Calculated properties

| crystal | symmetry | theory | result |
|---|---|---|---|
| rhombohedral niobium subnitride | R-3m | LDA | volume of the conventional unit cell (hexagonal axes, Z = 3) 120.3 Å³; volume per atom 13.36 Å³ |
| Cd2HgTe3 | Cc | r²SCAN | conventional cell volume (24 atoms) 847.8 Å³ |
| rock salt burnt lime | Fm-3m | PBEsol | unit-cell volume (Z = 4) 108.0 Å³ |
| cubic VSi | P213 | SCAN | cell volume V 104.1 Å³; number of formula units Z 4 |